{"compound": "delta-TaNO", "method": "optB88-vdW", "unit cell volume (12 atoms) [Å³]": 159.9}